First-principles data

compound & space group & system & method & remark & result & expt. \\
\hline
LiCr$_2$O$_4$ & Fd$\bar{3}$m, no. 227 & - & r²SCAN+U & - & magnetic moment 0.7 Bohr magnetons per atom & - \\
MnPO$_4$ & Pnma, no. 62 & - & r²SCAN+U shifted to the HSE06 gap & - & refractive index n (λ → ∞) 1.87; electronic part of the relative permittivity (ε$_{el}$) 3.51; index of refraction at 589 nm 1.94; long-wavelength Δn 0.120; birefringence at a wavelength of 589 nm 0.146; Abbe's number 13 & refractive index 1.92 (purpurite, single crystal, at 589 nm, greatest principal value), size of the birefringence 0.07 (purpurite, at 589 nm) \\
VS & Cmcm, no. 63 & - & r²SCAN & - & mean V Bader volume 10.5 Å^3; mean S Bader volume 20.8 Å^3 & - \\
C$_{26}$H$_{34}$Br$_2$N$_2$ & P$\bar{1}$, no. 2 & - & r²SCAN+rVV10 & - & shear modulus μ 4.7 GPa; E-modulus 12.4 GPa; Poisson's ratio σ 0.31; mass density 1.55 g/cm3; B 10.3 GPa; elastic anisotropy index Aᵁ 2.3 & - \\
NiPdGaF$_6$ & C2/c, no. 15 & - & r²SCAN+U & - & average self-force constant of Ni 239 N/m; average self-force constant of Pd 87 N/m; average self-force constant of Ga 360 N/m; average self-force constant of F 131 N/m & - \\
Ba$_2$Ir$_2$InSn$_3$ & Cm, no. 8 & - & r²SCAN & - & elastic tensor component C$_{11}$ 73.0 GPa; elastic tensor component C$_{12}$ 38.3 GPa; elastic tensor component C$_{13}$ 37.3 GPa; elastic tensor component C$_{22}$ 122 GPa; elastic tensor component C$_{23}$ 66.9 GPa; elastic tensor component C$_{33}$ 108 GPa & - \\
MgWSiN$_4$ & R$\bar{3}$, no. 148 & - & r²SCAN & - & magnetic moment 0.0 Bohr magnetons per atom & - \\
C15 HfCr$_2$ & - & - & r²SCAN & - & d ln M/d ln V 4.46; B 61.7 GPa & - \\
SrSiN2 & P21/c & - & r²SCAN & - & F$_{vib}$(50 K) 82 meV atom⁻¹; F$_{vib}$(100 K) 80 meV atom⁻¹; F$_{vib}$(200 K) 71 meV atom⁻¹; F$_{vib}$(298 K) 55 meV atom⁻¹; F$_{vib}$(600 K) -25 meV atom⁻¹; F$_{vib}$(1000 K) -185 meV atom⁻¹ & - \\
TlYZnS$_3$ & Cmcm, no. 63 & - & HSE06 & - & calculated E$_g$^dir 3.28 eV; calculated E$_g$ (with SOC) 2.93 eV; calculated direct band gap with SOC 3.18 eV & - \\
HfSiO$_4$ & I4$_1$/amd, no. 141 & W$_{Si}$ & DD-RSH-CAM & - & emission FWHM at 300 K for electron capture in charge state +2 0.90 eV & - \\
Sr$_3$Al$_3$N$_5$ & P$\bar{1}$, no. 2 & holes & HSE06 + SOC & - & maximum PF/τ at 300 K 12 ×10¹⁰ W/(m K² s); maximum PF/τ at 600 K 14 ×10¹⁰ W/(m K² s); maximum PF/τ at 900 K 14 ×10¹⁰ W/(m K² s) & - \\
Ag$_3$HfF$_7$ & R3m, no. 160 & - & HSE06+BSE & - & ground-state direct-exciton binding energy 1.388 eV; energy of the lowest optically active exciton 2.406 eV & - \\
Hf$_4$ZnN$_2$ & Cmcm, no. 63 & - & r²SCAN+rVV10 & - & calculated band-gap energy 0.0 eV & - \\
La$_3$Cd$_2$ & I4/mmm, no. 139 & - & r²SCAN & - & cell volume per atom 31 Å³/atom & - \\
Ta$_2$MoRh & P4/mmm, no. 123 & - & r²SCAN & doubtful: differences from other cells or methods may come from unequal k-meshes, smearings or other settings & min. optical phonon freq. at Γ (imag. as negative) 101.0 cm-1 & - \\
WMn$_2$Ga & Fm$\bar{3}$m, no. 225 & - & rVV10 & - & DOS near E$_F$ (about ±0.4 eV) 0.845 states/eV per atom; spin polarization near E$_F$ -49.12 %; maximum site-projected spin moment 0.569 μ_B & - \\
SrLaCu & Cmcm, no. 63 & - & HSE06 & without LO-TO splitting & top zone-centre optical mode 126 cm-1 & - \\
amorphous Ge–Sb–Te–S (5 at.% Ge, 13 at.% Sb, 76 at.% Te and 6 at.% S) & - & - & r²SCAN+rVV10 & a learned potential made the glass & ρ 5.613 g/cm3; E-modulus 22.030 GPa; average coordination number Z 2.453; average bond distance 2.798 angstrom; energy of formation from the elements 0.050 eV per atom & - \\
Na$_2$InPuTe$_4$ & P2/m, no. 10 & - & r²SCAN+rVV10 & - & electric field gradient (EFG) V$_{zz}$ at indium nuclei 4.68 ×10²¹ V/m²; quadrupole asymmetry parameter for indium 0.19; modulus of the indium nuclear quadrupole coupling e²Qq/h 87.4 MHz; frequency of the uppermost In NQR line 14.5 MHz & - \\
C$_{26}$H$_{26}$S$_2$ & P$\bar{1}$, no. 2 & 1 GPa & optB88-vdW & - & hole effective mass m$_h$* harmonically averaged over directions 1.687 m_e & - \\
Ba$_2$LaPt$_4$Sn$_3$ & P$\bar{4}$m2, no. 115 & - & r²SCAN & - & unscreened free-carrier plasma energy ħω_p 3.11 eV; smallest principal value of unscreened ħω_p 2.05 eV; lowest plasmon energy ħω_pl 11.96 eV; Q$_{LSP}$ (−ε′/ε″) at 633 nm 0.37; α$_s$ (opaque sample) 48 %; T$_{lum}$ (film thickness 10 nm) 39 % & - \\
Rb$_3$CeNp$_2$S$_6$ & C2/m, no. 12 & - & r²SCAN+rVV10 & - & μ$_{0M}$ 0.30 T & - \\
GeO$_2$ & P4$_2$/mnm, no. 136 & vacancy-assisted diffusion of substitutional C on O sites, rutile, neutral charge state, unpaired electrons: 2 & HSE06 & In HSE06 the form with 0 unpaired electrons is 0.08 eV lower, and its own barrier is 2.84 eV & migration barrier for 3D percolation 2.81 eV; highest saddle-point energy for solute jumps 2.65 eV & - \\
BeZn$_3$Te$_4$ & P$\bar{4}$3m, no. 215 & ε$_{biax}$ = +1.5% in the (001) plane & CAM-B3LYP & - & calculated lowest direct bandgap 4.946 eV & - \\
TmMn12 & I-4m2 & (100) surface, ending in Mn over Mn and 4 Mn & r²SCAN & - & work function φ 4.4 eV & - \\
ordered PtSe$_{0.5}$S$_{1.5}$ & C2/m, no. 12 & at a temperature of 300 K & r²SCAN+rVV10 & - & 100 × F$_{cubic}$/F$_{harmonic}$ at classical thermal displacements 14; percentage contribution of four-phonon processes to the scattering of heat-carrying phonons 6; percent of lattice heat conduction due to interband phonon tunneling 0.00 & - \\
Fe$_2$AuBr$_8$ & C2/m, no. 12 & - & r²SCAN+U+rVV10 & - & magnitude of the Fe spin magnetic moment with spin-orbit coupling 3.82 μ_B; magnitude of the Au spin magnetic moment with spin-orbit coupling 0.28 μ_B & - \\
Gd$_2$OsIrP$_2$O$_2$ & P$\bar{4}$m2, no. 115 & - & r²SCAN & - & product of resistivity and electron mean free path along the least favourable axis 997 ×10⁻¹⁶ Ω m² & - \\
Zr3Pd4Ga4 & Immm & - & r²SCAN & - & mean Zr Bader volume 14.7 Å^3; mean Pd Bader volume 20.0 Å^3; mean Ga Bader volume 15.7 Å^3 & - \\
La2BiSb & P4/mmm & - & r²SCAN & - & cell volume per atom 36 Å³/atom & - \\
shandite Ni$_3$Sn$_2$S$_2$(0001) surface & - & terminated by a half-occupied layer of Sn over S & r²SCAN & - & work function φ 4.7 eV & - \\